{"compound": "zinc monoxide", "space_group": "I4/m, tetragonal", "method": "r2SCAN", "conventional cell volume (16 atoms) [Å³]": 225.8}
{"compound": "Ta2NbAsSb2", "space_group": "Amm2", "method": "HSE12s", "unit cell volume [Å³]": 234.8, "number of formula units Z": 2, "volume per atom [Å³]": 19.56}
{"compound": "ZrSi2", "space_group": "Cmcm", "method": "r2SCAN", "unit cell volume (12 atoms) [Å³]": 201.1}
{"compound": "ScPt2Ag", "space_group": "I4/mmm", "method": "PBEsol", "unit cell volume (8 atoms) [Å³]": 128.7}
{"compound": "SrNb3O6", "space_group": "P-6", "method": "r2SCAN", "volume of the conventional unit cell [Å³]": 1000, "number of atoms in the cell": 70, "volume per atom [Å³]": 14.29}
{"compound": "Mg3Au", "space_group": "P6_3/mmc, hexagonal", "method": "PET-MAD-S 1.6 (machine-learned potential)", "unit cell volume (8 atoms) [Å³]": 158.9}
{"compound": "Ba3CoN2F", "space_group": "P4/mmm, tetragonal", "method": "r2SCAN", "unit cell volume [Å³]": 149.8, "number of atoms in the cell": 7, "volume per atom [Å³]": 21.40}
{"compound": "Li2Th3Si3H", "space_group": "P-62m, hexagonal", "method": "r2SCAN", "unit cell volume [Å³]": 188.1, "number of atoms in the cell": 9}
{"compound": "BiCuGa2Te2", "space_group": "I-4m2, tetragonal", "method": "HSE06", "cell volume [Å³]": 349.4, "number of atoms in the cell": 12}
{"compound": "Ca2IrPd7Al2", "space_group": "Pmmm, orthorhombic", "method": "revTPSS", "unit-cell volume [Å³]": 188.6, "number of formula units Z": 1, "volume per atom [Å³]": 15.72}
{"compound": "strontium orthogermanate", "space_group": "I4/mmm, tetragonal", "method": "BEEF-vdW", "cell volume V (14 atoms) [Å³]": 190.4}
{"compound": "BaAl4", "space_group": "I4/mmm, tetragonal", "method": "PBEsol", "unit cell volume (Z = 2) [Å³]": 229.3}
{"compound": "laffittite (AgHgAsS3)", "method": "LDA", "unit cell volume [Å³]": 494.7, "number of atoms in the cell": 24, "volume per atom [Å³]": 20.61}
{"compound": "β-gallium monosulfide", "method": "rev-vdW-DF2", "unit cell volume [Å³]": 173.4, "number of formula units Z": 4, "volume per atom [Å³]": 21.68}
{"compound": "ZnCdSeTe", "space_group": "Cm, monoclinic", "method": "PET-MAD-S 1.6 (machine-learned potential)", "cell volume [Å³]": 687.3, "number of formula units Z": 6}
{"compound": "Hf3Rh3BiSb2", "space_group": "P3m1, trigonal", "method": "r2SCAN+D4", "unit cell volume [Å³]": 186.5, "number of atoms in the cell": 9, "volume per atom [Å³]": 20.72}